GGA-PBEsol gives CeCrAsS (space group P4/nmm) a unit cell volume (8 atoms) of 152.5 Å³ and a volume per atom of 19.07 Å³.
GGA-PBEsol gives Cu3Zn (space group Pmm2) a unit cell volume (4 atoms) of 47.08 Å³.